DFT results

Formula; Symmetry; Case; Functional; Remark; Result
ordered RbI0.2Cl0.8; C2/m, monoclinic; -; HSE; -; computed band gap 5.03 eV
Hf3TaRu4; Im-3m, cubic; -; r²SCAN; -; "shear modulus 100 GPa; Young's modulus 261 GPa"
La2YSbO7; Imma, orthorhombic; temperature: 300 K; r²SCAN; -; "median free path (heat carriers) 20 nm; median speed (heat carriers) 3.2 km/s; median lifetime (heat carriers) 5.3 ps"
ordered Mg0.5Cd0.5SiAs2; I-4, tetragonal; n-type carriers; HSE06 with spin–orbit coupling; -; "Seebeck coefficient at 600 K (doping 1e+18 per cm³) -492 μV/K; Seebeck coefficient at 600 K (doping 1e+19 per cm³) -301 μV/K; Seebeck coefficient at 600 K (doping 1e+20 per cm³) -160 μV/K; Seebeck coefficient at 600 K (doping 1e+21 per cm³) -78 μV/K"
AuAl; Pnma, orthorhombic; -; HSE; -; lowest optical phonon at the zone centre (negative if imaginary) 42.43 cm⁻¹
ordered LiHg0.5Zn0.5Cl3; R3, rhombohedral; -; HSE; -; "computed least direct gap 3.59 eV; computed band gap with spin-orbit coupling 3.54 eV; computed least direct gap with spin-orbit coupling 3.57 eV"
Y3ScSb4; P2/c, monoclinic; -; r²SCAN+rVV10; -; states at Fermi level with spin-orbit coupling 0.13 per eV per atom
Mg2Pd3Au; Cmmm, orthorhombic; -; r²SCAN; -; "reflectance (450 nm) 54 %; reflectance (550 nm) 56 %; reflectance (633 nm) 62 %; reflectance (650 nm) 63 %"
CrMnZn; Imm2, orthorhombic; -; r²SCAN; -; "width of hyperbolic range 0.54 eV; mean interband ε2 from 800 to 2500 nm 11"
AgYSSe; R3m, rhombohedral; -; HISS; without LO-TO splitting; top optical phonon 251 cm-1
MgScVO4; C2/m, monoclinic; -; r²SCAN+U; -; "field gradient Vzz (Mg) 0.20 ×10²¹ V/m²; field gradient's asymmetry (Mg) 0.20; quadrupole coupling size (Mg) 0.961 MHz; highest NQR line (Mg) 0.286 MHz; field gradient Vzz (V) 7.03 ×10²¹ V/m²; field gradient's asymmetry (V) 0.99"
Ta2NiTe7; C2/m; -; r²SCAN+rVV10; -; states at the Fermi level 0.14 per eV per atom
Rb4Hf5O12; P-3m1, trigonal; -; r²SCAN; -; computed band gap 4.23 eV
Sr on an InAs (110) substrate; -; -; r²SCAN; -; interface energy -3.03 J/m²
NiPt4Zn3; I4/mmm, tetragonal; -; r²SCAN; -; bulk modulus 205 GPa
Na3Ta12O31; Pm, monoclinic; -; r²SCAN; -; energy of formation -2.98 eV/atom
silver metaborate; C2/c, monoclinic; (1 0 0) slab, t_film = 8.7 Å; TASK; -; surface electron affinity 3.72 eV
CaFeNiSi2; I-4m2, tetragonal; -; GGA-PBEsol; -; density of states within about 0.4 eV of the Fermi level 0.584 states/eV per atom
LaPt2Sn; P63/mmc; -; r²SCAN; -; "reflectance (450 nm) 39 %; reflectance (550 nm) 33 %; reflectance (633 nm) 49 %; reflectance (650 nm) 51 %"
periclase (magnesia); -; defect pair of B incorporated on the Mg sublattice and N incorporated on the O sublattice; PBE0; -; "binding energy (positive if they attract) (B_Mg(+1) + N_O(-1) → B_Mg–N_O(0)) 2.11 eV; binding energy (positive if they attract) (B_Mg(-1) + N_O(-1) → B_Mg–N_O(-2)) 1.55 eV"
Hf4FeSi; P4/mcc, tetragonal; -; r²SCAN; -; "states at Fermi level with spin-orbit coupling 0.56 per eV per atom; cohesive energy with spin-orbit coupling 5.94 eV/atom"
YNiSi3; Cmmm; (001) surface, ending in NiSi2 over YSi and, on the other side, ending in YSi over NiSi2; r²SCAN; -; "mean surface energy 1.77 J/m²; mean tensile surface stress averaged over directions 1.5 N/m"
BiMn2O6; P-31m, trigonal; -; r²SCAN; -; "free path beyond which half of the heat is carried at 300 K by the Boltzmann equation in r2SCAN 36.3 nm; share of the heat-carrying phonons' scattering that is by four-phonon collisions at 300 K by the Boltzmann equation in r2SCAN 4.0 %"
KLaSiTe4; P21, monoclinic; -; r²SCAN+rVV10; -; "quadrupole coupling size (La) 27.9 MHz; highest NQR line (La) 5.93 MHz; field gradient Vzz (Si) -0.52 ×10²¹ V/m²; field gradient's asymmetry (Si) 0.77"